DFT results

We ran AM05 on Y6Hg2AlIn3 in I4mm (remark: doubtful: it includes the strain energy of another functional's geometry) and found that its formation energy from the elements is -0.53 eV per atom.